Q: What does DFT-r2SCAN give for Pt5ZnAs [P4/mmm]?
A: The unit-cell volume (Z = 1) is 109.6 Å³.

Task: estimate the PET-OMAD-S+D3(BJ) (machine-learned potential) result for Ga3As2Bi [I-4m2].
Answer: conventional cell volume (Z = 2) 294.9 Å³

Task: estimate the DFT-HSE06 result for Ga7AsSb6 [I-4m2].
Answer: conventional cell volume 785.0 Å³ and number of atoms in the cell 28

Q: What does DFT-PBEsol give for HfZrSi4 [P2/c]?
A: The unit cell volume is 191.7 Å³ and the number of atoms in the cell is 12.

Q: What does DFT-r2SCAN give for Ti₃Co₅Al₂ [P4/mmm]?
A: The unit cell volume is 125.7 Å³ and the number of formula units Z is 1.

Task: estimate the DFT-r2SCAN result for PbGe [P63mc].
Answer: unit cell volume (Z = 2) 127.2 Å³

Q: What does r2SCAN+D4 give for NaBa2TlI6 [R3]?
A: The volume of the conventional unit cell (hexagonal axes, 30 atoms) is 1450 Å³.

Task: estimate the WC result for Ba₂Sr₄TiO₈ [I4/mmm].
Answer: conventional cell volume (30 atoms) 529.3 Å³

Task: estimate the DFT-PBE result for Hf₃Ti₃AuAl₂ [Amm2].
Answer: volume of the conventional unit cell 343.8 Å³ and number of formula units Z 2

Task: estimate the DFT-PBEsol result for SrPtGa₃ [I4mm].
Answer: unit cell volume (Z = 2) 201.1 Å³

Q: What does r2SCAN+rVV10 give for RaMg₂Bi₂ [P3̄m1]?
A: The unit cell volume is 175.8 Å³, the number of formula units Z is 1 and the volume per atom is 35.15 Å³.

Task: estimate the WC result for Au₃InSb [P6̄m2].
Answer: unit cell volume (5 atoms) 109.5 Å³ and volume per atom 21.90 Å³